r2SCAN predicts that the 193Ir Mössbauer spectrum of Nb2Co3Ir (space group P63/mmc) has an iridium isomer shift referenced to metallic iridium of 1.84 mm/s.
OFR2 predicts that AlPd2Y (space group P63/mmc, No. 194) (at 3 GPa) has a cell volume per atom of 17.9 Å³ per atom.
r2SCAN+rVV10 gives BiYI6 (space group C2, No. 5) a single-crystal elastic constant C11 of 24.5 GPa, a single-crystal elastic constant C12 of 8.0 GPa, a single-crystal elastic constant C13 of 5.0 GPa, a single-crystal elastic constant C22 of 24.9 GPa, a single-crystal elastic constant C23 of 5.1 GPa and a single-crystal elastic constant C33 of 19.7 GPa.
r2SCAN+U predicts that Sc2Fe2O7 (space group Fd-3m, No. 227) has a √⟨u²⟩ per Cartesian component for Fe at 0 K of 0.036 Å, a √⟨u²⟩ per Cartesian component for Sc at 0 K of 0.051 Å and a √⟨u²⟩ per Cartesian component for O at 0 K of 0.058 Å.
r2SCAN+rVV10 predicts that P-6m2 TaN(10-10) on P-3m1 PtTe2(0001) has a W_sep of 0.482 J m-2, a shortest distance across the interface of 3.07 Å and a contact potential difference Φ(TaN) − Φ(PtTe2) of 0.958 eV.
r2SCAN gives Ru3Mn3V2 (space group R3m, No. 160) an electronic DOS at the Fermi energy of 0.57 per eV per atom.
r2SCAN+rVV10 predicts that InBaP (space group P3m1, No. 156) has a distance to the convex hull of 126 meV per atom, a cohesive energy of 3.65 eV per atom and a crystal density of 5.07 g/cm³.
r2SCAN gives CuYLa2O5 (space group C2/m, No. 12) a calculated E_gap of 2.81 eV.
r2SCAN+rVV10 predicts that PdSe6I2 (space group P-1, No. 2) has a Pd 4d orbital occupancy per atom of 9.0, a band center ε_4d − E_VBM of occupied Pd states of -2.52 eV, a Se 4p orbital occupancy per atom of 4.0, a band center ε_4p − E_VBM of occupied Se states of -3.37 eV, an I 5p orbital occupancy per atom of 5.3 and a band center ε_5p − E_VBM of occupied I states of -2.05 eV.
r2SCAN predicts that IrCo5Mn6 (space group Immm, No. 71) has a resistivity–mean free path product along the worst axis of 12.3 ×10⁻¹⁶ Ω m² and a spin polarization of the current of 68 %.
r2SCAN+rVV10 gives C9H14N3O10S3Sm (space group P-1, No. 2) an electron DOS effective mass of 7.8 m_0, a conduction-band effective DOS at 300 K of 5.5e+20 cm^-3, a gap to the next-higher conduction band of 0.01 eV, an effective hole mass of 8.5 m_0, a m*_DOS,h of 7.3 m_0 and an effective valence band density of states (300 K) of 5e+20 cm^-3.
PBEsol predicts that Ni2Co4Ir (space group R3m, No. 160) has a length of lattice vector a of 2.532 Å, a lattice parameter c of 42.24 Å, a crystal density of 11.59 g/cm³ and an average nearest-neighbor distance ⟨dNN⟩ of 2.446 Å.
r2SCAN+U predicts that PdMnAg2Cl6 (space group R3, No. 146) has an effective valence band density of states (300 K) of 2.1e+20 cm^-3, a splitting between the top valence band and the next same-spin band of 0.00 eV and an energy spacing ΔE between the α- and β-spin valence-band tops of 0.12 eV.
SevenNet-0 (machine-learned potential) predicts that NbWMo4 (space group Cmmm) has a cell volume per atom of 16.4 Å³ per atom.
r2SCAN gives EuCuSeF (space group P4/nmm) an EFG tensor eigenvalue Vzz for Eu of 2.08 ×10²¹ V/m², an asymmetry parameter η of the Eu EFG tensor of 0.00, a magnitude of CQ(Eu) of 45.3 MHz, a highest NQR transition frequency for Eu of 13.6 MHz, an EFG tensor eigenvalue Vzz for Cu of -0.106 ×10²¹ V/m² and an asymmetry parameter η of the Cu EFG tensor of 0.00.
r2SCAN+rVV10 gives C20H26O16Zn2 (space group P-1) an intralayer electron effective mass of 6.3 m_0, an electron DOS effective mass of 4.2 m_0, a conduction-band effective DOS at 300 K of 2.2e+20 cm^-3, a gap to the next-higher conduction band of 0.52 eV, an effective hole mass of 5.7 m_0 and an effective mass of holes within the layers of 17 m_0.